V6Au3C4 (#162) by r2SCAN => unit cell volume (26 atoms) 307.8 Å³
Mg3ZrAg4 (#123) by LDA => unit cell volume 141.3 Å³, number of formula units Z 1, volume per atom 17.67 Å³